First-principles data

DFT (r2SCAN) run on Mg2Ir3Zn6 in C2/m, 193Ir Mössbauer spectrum finished: mean isomer shift against Ir metal = -0.48 mm/s